Computed values

crystal	symmetry	system	functional	heat-carrier mean free path (median) [nm]	median heat-carrier speed [km s⁻¹]	median phonon scattering time for heat-carrying modes [ps]
MgBeTe2	Pmn21	at 600 K	r2SCAN+rVV10	40	2.0	20
Ca$_2$TaWN$_5$	Cmc2$_1$	at 300 K	r2SCAN meta-GGA	11	2.5	4.6